First-principles data

RbTl2TaCl8 (P2/m)
functional: r²SCAN+rVV10 shifted to the HSE06 gap
RI at 589 nm (vibration direction 23° from a): 2.01
real part of the refractive index for E ∥ b at 589 nm: 2.25
index of refraction at 589 nm for light polarized 43° from the c-axis: 2.42

Sr4Ti3VO12 (I4/mmm)
functional: r²SCAN+U shifted to the HSE06 gap
n_o(589 nm): 2.34
n (E ∥ c, λ = 589 nm): 2.33

BaLaZnNbO6 (P1)
functional: r²SCAN shifted to the HSE06 gap
index of refraction at 589 nm for light polarized 28° from the c-axis: 2.16
refractive index n at 15° from [010] (λ = 589 nm): 2.17
RI at 589 nm (vibration direction 24° from a): 2.19

Ce2TeS2 (P-3m1)
functional: r²SCAN+rVV10 shifted to the HSE06 gap
n_o(589 nm): 2.60
n (E ∥ c, λ = 589 nm): 2.54

CoFeF4 (Pnc2)
functional: r²SCAN+U shifted to the HSE06 gap
n (E ∥ a, λ = 589 nm): 1.57
real part of the refractive index for E ∥ b at 589 nm: 1.54
n (E ∥ c, λ = 589 nm): 1.57

Tl3OAt (P6_3/mmc)
functional: r²SCAN shifted to the HSE06 gap+SOC
n_o(589 nm): 4.28
n (E ∥ c, λ = 589 nm): 3.53

CsLiCeCl5 (C2/c)
functional: r²SCAN+U shifted to the HSE06 gap
index of refraction at 589 nm for light polarized 13° from the c-axis: 1.54
RI at 589 nm (vibration direction 35° from a): 1.56
real part of the refractive index for E ∥ b at 589 nm: 1.57

Cs2NaInI4 (P2/m)
functional: r²SCAN+rVV10 shifted to the HSE06 gap
refractive index at 589 nm nearly normal to the ab plane: 1.99
real part of the refractive index for E ∥ b at 589 nm: 2.01
RI at 589 nm (vibration direction 9° from a): 2.02

Li2CuScO4 (I-4m2)
functional: r²SCAN shifted to the HSE06 gap
n_o(589 nm): 6.71
n (E ∥ c, λ = 589 nm): 2.50

W2MoSe4S2 (P3m1)
functional: r²SCAN+rVV10 shifted to the HSE06 gap
n_o(589 nm): 4.66
n (E ∥ c, λ = 589 nm): 3.16

Ca2ZnN2 (C2/m)
functional: r²SCAN shifted to the HSE06 gap
real part of the refractive index for E ∥ b at 589 nm: 2.34
RI at 589 nm (vibration direction 10° from a): 2.46
index of refraction at 589 nm for light polarized 43° from the c-axis: 3.21

BiAmV2O8 (I-4m2)
functional: r²SCAN shifted to the HSE06 gap
n_o(589 nm): 2.06
n (E ∥ c, λ = 589 nm): 2.25